Computed values

At the DFT-r2SCAN level, orthorhombic Mg7InGa5 (space group Imm2) shows a mean Bader charge (Mg) of 1.26 e, a mean Bader charge (In) of -0.80 e and a mean Bader charge (Ga) of -1.58 e.
According to r2SCAN+U, rhombohedral Fr2NiMnF6 (space group R3m) has a mean Bader charge (Fr) of 0.94 e, a mean Bader charge (Ni) of 1.45 e, a mean Bader charge (Mn) of 1.64 e and a mean Bader charge (F) of -0.83 e.
According to DFT-r2SCAN, triclinic La3IrAu (space group P-1) has a mean Bader charge (La) of 1.25 e, a mean Bader charge (Ir) of -2.06 e and a mean Bader charge (Au) of -1.68 e.
At the DFT-r2SCAN level, Sc5Co2Bi (space group I4/mcm) shows a mean Bader charge (Sc) of 1.32 e, a mean Bader charge (Co) of -2.27 e and a mean Bader charge (Bi) of -2.06 e.
At the DFT-r2SCAN level, tetragonal ScNi2Pd (space group P4/mmm) shows a mean Bader charge (Sc) of 1.56 e, a mean Bader charge (Ni) of -0.37 e and a mean Bader charge (Pd) of -0.83 e.
According to DFT-r2SCAN, cubic SiO2 (space group I-43m) has a mean Bader charge (Si) of 3.37 e and a mean Bader charge (O) of -1.68 e.
At the r2SCAN+rVV10 level, C13H14O5 (space group P21) shows a mean Bader charge (C) of 0.38 e, a mean Bader charge (H) of 0.06 e and a mean Bader charge (O) of -1.16 e.
At the DFT-r2SCAN level, hexagonal NaNbB4 (space group P6/mmm) shows a mean Bader charge (Na) of 0.81 e, a mean Bader charge (Nb) of 1.54 e and a mean Bader charge (B) of -0.59 e.
At the r2SCAN+rVV10 level, orthorhombic Na2BaZnSb2 (space group Pmc21) shows a mean Bader charge (Na) of 0.80 e, a mean Bader charge (Ba) of 1.24 e, a mean Bader charge (Zn) of 0.17 e and a mean Bader charge (Sb) of -1.51 e.
According to DFT-r2SCAN, tetragonal UPS (space group P4/nmm) has a mean Bader charge (U) of 1.86 e, a mean Bader charge (P) of -0.66 e and a mean Bader charge (S) of -1.20 e.
At the r2SCAN+rVV10 level, C28H28N2O8 (space group P-1) shows a mean Bader charge (C) of 0.33 e, a mean Bader charge (H) of 0.12 e, a mean Bader charge (O) of -1.23 e and a mean Bader charge (N) of -1.31 e.
At the DFT-r2SCAN level, K2CdO2 (space group Pbcn) shows a mean Bader charge (K) of 0.80 e, a mean Bader charge (Cd) of 1.04 e and a mean Bader charge (O) of -1.32 e.